Simulation summary

When the barium palladium uranium oxide BaPdUO6 [P-31c] is calculated with r2SCAN with spin–orbit coupling, the valence-band spin splitting is 0.00 meV, the valence-band spin-splitting strength α_v is 0.00 eV Å, the spin-splitting energy ΔE (CB) is 0.00 meV and the conduction-band spin-splitting coefficient α is 0.00 eV Å.